compound  symmetry  method  remark  result
TiSnS$_2$Se$_2$  No. 8  PBEsol+DMFT  -  Sommerfeld parameter γ 3.588 mJ/(mol K²)
NiAs-type titanium monosulfide (TiS)  -  PBEsol+DMFT  -  Sommerfeld parameter γ 4.748 mJ/(mol K²)
Mg$_2$Co$_2$AgZn$_5$  No. 127  DFT (r2SCAN)  -  energy above the convex hull 140 meV per atom; atomisation energy per atom 2.30 eV/atom; N(E$_F$) 0.34 per eV per atom; unenhanced Sommerfeld coefficient γ 8.0 mJ/(mol K²); mass per unit volume 6.68 g/cm3
perovskite dysprosium orthogallate (DyGaO3)  -  DFT (r2SCAN)  -  vib. entropy (50 K) 6.5 J/(mol K); vib. entropy (100 K) 24.0 J/(mol K); vib. entropy (200 K) 64.0 J/(mol K); vib. entropy (298 K) 99.5 J/(mol K); vib. entropy (600 K) 175.5 J/(mol K); vib. entropy (1000 K) 236.5 J/(mol K)
AuZn$_3$ alloyed with Ni at 1 of 8 Au positions and Sn at 7 of 24 Zn positions  -  DFT (r2SCAN)  it fails the test of stability  volume change relative to the constituent elements 4.72 %; formation enthalpy -0.0930 eV/atom; reaction energy for formation from competing phases 0.078 eV/atom
amorphous Ga74Al26 oxide  -  r2SCAN+rVV10  a learned potential made the glass  vibrational entropy at 300 K 2.07 k_B per atom; zero-point energy (ZPE) 76.8 meV per atom
SnMoO$_4$  No. 65  DFT (r2SCAN)  -  energy above the convex hull 98 meV per atom; atomisation energy per atom 5.27 eV/atom; N(E$_F$) 0.24 per eV per atom; unenhanced Sommerfeld coefficient γ 3.42 mJ/(mol K²); mass per unit volume 6.52 g/cm3; formation energy per atom including spin-orbit coupling -1.887 eV/atom
Ti$_2$V$_3$Al$_3$  No. 47  DFT (r2SCAN)  -  energy above the convex hull 85 meV per atom; atomisation energy per atom 4.55 eV/atom; N(E$_F$) 0.44 per eV per atom; unenhanced Sommerfeld coefficient γ 8.40 mJ/(mol K²); mass per unit volume 4.55 g/cm3